Calculated properties

Cl6KNaW (P-31c)
functional: r²SCAN+U+rVV10
magnitude of m_s(W) with SOC: 1.23 μB
net spin moment with SOC: 1.94 μB per formula unit